Calculated properties

## SiGe (P63mc)
DFT-r2SCAN results
unit cell volume: 170.8 Å³
number of formula units Z: 4

## La3Ru2Pb3 (No. 12)
DFT-HSE06 results
unit cell volume: 428.5 Å³
number of atoms in the cell: 16